DFT results

Formula, Space group, Functional, Result
PbPd₄GeAs₂, "Imm2, no. 44", r²SCAN+rVV10, conventional cell volume 287.2 Å³; number of formula units Z 2
BiY₃O₆, "P1̄, no. 2", r2SCAN, conventional cell volume 314.2 Å³; number of atoms in the cell 20
KLaO2, R-3m, r²SCAN+D3(BJ), conventional cell volume (hexagonal axes) 219.5 Å³; number of atoms in the cell 12; volume per atom 18.30 Å³
PdBa₂O₂Cl₂, "I4/mmm, no. 139", r2SCAN, conventional cell volume 290.5 Å³; number of formula units Z 2
NbTeS₄, "P1̄, no. 2", r²SCAN+rVV10, conventional cell volume 287.8 Å³; number of atoms in the cell 12
Ti3NbGe2C2, P3m1, r2SCAN, conventional cell volume (8 atoms) 108.2 Å³
Zn₅Ag, "F4̄3m, no. 216", r2SCAN, conventional cell volume (Z = 4) 354.3 Å³
Ge₂As₂O₇, "P1̄, no. 2", r2SCAN, conventional cell volume 700.5 Å³; number of formula units Z 4
Ga₃CuPd₄Ce₂, "P4̄m2, no. 115", PET-OMat-S (machine-learned potential), conventional cell volume (10 atoms) 189.3 Å³; volume per atom 18.93 Å³
TiSiC₂, "P6₃mc, no. 186", MACE-MPA-0+D3(BJ) (machine-learned potential), conventional cell volume (8 atoms) 92.36 Å³
Zn₃Hg₂CdTe₆, "Pmm2, no. 25", PET-OMat-S+D3(BJ) (machine-learned potential), conventional cell volume (12 atoms) 377.4 Å³
Mn2(OH)2BrCl, P3m1, r²SCAN+U+rVV10, conventional cell volume 112.1 Å³; number of formula units Z 1; volume per atom 14.01 Å³
CdZnTe2, R3m, PET-OMat-S (machine-learned potential), conventional cell volume (hexagonal axes) 394.7 Å³; number of formula units Z 3
Ga8Si48Te7, R3m, r²SCAN+D4, conventional cell volume (hexagonal axes) 4243 Å³; number of formula units Z 3; volume per atom 22.45 Å³
ZrSiO4, P2/c, PBE, conventional cell volume 138.1 Å³; number of formula units Z 2
ordered Hf₀.₅Ti₀.₅Zr₂Ga₂, "P4/m, no. 83", HSE06, conventional cell volume (10 atoms) 194.0 Å³
InGeS, "R3̄m, no. 166", r²SCAN+rVV10, conventional cell volume (hexagonal axes) 455.0 Å³; number of atoms in the cell 18; volume per atom 25.28 Å³
Pt₃NbSe₆Te₂, "P3m1, no. 156", SCAN+rVV10, conventional cell volume 274.1 Å³; number of atoms in the cell 12
Ni2AsBi, P-6m2, PBE, conventional cell volume (Z = 1) 70.11 Å³
BaAgS₂O₈, "C2/m, no. 12", r2SCAN, conventional cell volume (Z = 2) 378.2 Å³; volume per atom 15.76 Å³
Mo₂Ta₂Nb₃, "R3̄m, no. 166", PET-OMat-S (machine-learned potential), conventional cell volume (hexagonal axes) 366.7 Å³; number of formula units Z 3
SnTiSrBaO₆, "Pmmm, no. 47", PBE, conventional cell volume 134.8 Å³; number of formula units Z 1
VTaNa₂O₆, "R3, no. 146", PET-MAD-S 1.6 (machine-learned potential), "conventional cell volume (hexagonal axes, Z = 3) 334.4 Å³; volume per atom 11.15 Å³"
AsSbCl₃I₃, "P3, no. 143", MACE-MPA-0+D3(BJ) (machine-learned potential), conventional cell volume (Z = 1) 288.1 Å³; volume per atom 36.02 Å³